DFT results

La2SbTe (Cmme, No. 67)
functional: GGA-PBEsol
conventional cell volume (Z = 8): 1061 Å³
volume per atom: 33.15 Å³

ordered Rb0.5K0.5RuS2 (C2, No. 5)
functional: r2SCAN+rVV10
conventional cell volume: 393.9 Å³
number of atoms in the cell: 16

AgPt (Pm, No. 6)
functional: RPBE
conventional cell volume (Z = 3): 102.1 Å³
volume per atom: 17.01 Å³

CaB2TiO6 (R-3c)
functional: HISS+SOC
conventional cell volume (hexagonal axes): 625.0 Å³
number of formula units Z: 6

InZr2Sb2 (P4/mbm, No. 127)
functional: r²SCAN
conventional cell volume: 239.8 Å³
number of formula units Z: 2

Zn3Sc2Hf (P4/mmm, No. 123)
functional: PET-OMat-S (machine-learned potential)
conventional cell volume: 111.2 Å³
number of atoms in the cell: 6

Li2AgBi (F-43m)
functional: r²SCAN
conventional cell volume: 311.8 Å³
number of formula units Z: 4

InPbBi (Cm)
functional: GGA-PBEsol
conventional cell volume (Z = 4): 358.0 Å³

Na2SnB2O6 (R-3, No. 148)
functional: r²SCAN
conventional cell volume (hexagonal axes, Z = 3): 354.8 Å³

GaHgTiMg (Pmmm, No. 47)
functional: vdW-DF-C09
conventional cell volume (4 atoms): 69.38 Å³
volume per atom: 17.35 Å³

GeSb2Se4 (R3m, No. 160)
functional: rev-vdW-DF2
conventional cell volume (hexagonal axes, Z = 3): 546.2 Å³

Mo3Cu2Se4 (P-1, No. 2)
functional: r²SCAN
conventional cell volume: 353.3 Å³
number of formula units Z: 2

AlAgS2 (P3m1, No. 156)
functional: SOGGA
conventional cell volume (Z = 1): 70.48 Å³

Sr2B2O5 (Immm, No. 71)
functional: r²SCAN
conventional cell volume (18 atoms): 284.1 Å³

antifluorite K2S
functional: GGA-PBE
conventional cell volume (Z = 4): 416.3 Å³

Co2RhRb2S4 (Fmmm, No. 69)
functional: PET-OMat-S (machine-learned potential)
conventional cell volume (Z = 4): 848.5 Å³
volume per atom: 23.57 Å³